Simulation summary

compound  space group  method  result
NbW3  Immm  r²SCAN+SOC  unit cell volume 130.6 Å³; number of atoms in the cell 8; volume per atom 16.32 Å³
Zn3S2Se  Pmn21  DFT (LDA)  unit cell volume (Z = 2) 236.3 Å³
Ta8Nb3  C2/m  DFT-PBEsol  cell volume V 387.7 Å³; number of formula units Z 2
silver boride Ag2B  P63/mmc  DFT (LDA)  conventional cell volume 79.78 Å³; number of atoms in the cell 6
SrHfO3 (strontium hafnium oxide)  Pnma  PET-MAD-S 1.6+D3(BJ) (machine-learned potential)  cell volume 270.6 Å³; number of formula units Z 4
Hg2Zn2S3Te  P3m1  DFT-PBEsol  unit cell volume (8 atoms) 193.2 Å³
Zn2CdSSe2  P1  Stillinger-Weber (force field)  unit cell volume (Z = 2) 280.3 Å³
fluorite-type strontium dibromide  -  r²SCAN+D3(BJ)  cell volume (12 atoms) 398.5 Å³
strontium bismuth oxide Sr6Bi3O  Cmc21  r²SCAN+rVV10  cell volume 1564 Å³; number of formula units Z 4; volume per atom 39.11 Å³
lithium iron aluminum hydride LiFeAlH6  P312  DFT-r2SCAN  cell volume V 86.22 Å³; number of atoms in the cell 9
barium scandium gold oxide Ba2ScAuO6  Fm-3m  MACE-MPA-0 (machine-learned potential)  unit cell volume (40 atoms) 569.3 Å³; volume per atom 14.23 Å³
cesium silver cobalt chloride CsAgCo2Cl6  C2/c  r²SCAN+U+rVV10  unit cell volume 1086 Å³; number of formula units Z 4
rhodium vanadium oxide Rh3V2O10  P-421m  r²SCAN+rVV10  volume of the unit cell 301.5 Å³; number of atoms in the cell 30
Ge8Se7S  P-1  r²SCAN+D4  cell volume (32 atoms) 756.5 Å³; volume per atom 23.64 Å³
lead zirconium tin oxide Pb3ZrSn2O9  P-3m1  MACE-MPA-0 (machine-learned potential)  unit-cell volume 215.2 Å³; number of formula units Z 1
L12-ordered Pt3Cu  -  HISS  unit-cell volume (4 atoms) 56.99 Å³
V3Fe2 intermetallic  P4/mmm  DFT-PBEsol  unit cell volume 116.7 Å³; number of atoms in the cell 10
ZrTiSi2  P21/m  DFT-PBEsol  volume of the unit cell (8 atoms) 127.7 Å³
Sr2AuO2Cl  R-3m  DFT-r2SCAN  cell volume (hexagonal axes, Z = 3) 399.1 Å³
La2Rh4NiPdB2  I4/mmm  DFT-PBEsol  volume of the unit cell (20 atoms) 298.4 Å³
magnesium cadmium mercury selenide MgCdHg2Se4  P-1  PET-MAD-S 1.6 (machine-learned potential)  cell volume V (16 atoms) 435.0 Å³
CuHg intermetallic  Pm-3m  DFT-r2SCAN  conventional cell volume (Z = 1) 32.34 Å³
SiSn  Imm2  SevenNet-0 (machine-learned potential)  conventional cell volume 327.4 Å³; number of formula units Z 6; volume per atom 27.28 Å³
NiCuSn2  P-3m1  DFT-PBEsol  cell volume V 69.70 Å³; number of atoms in the cell 4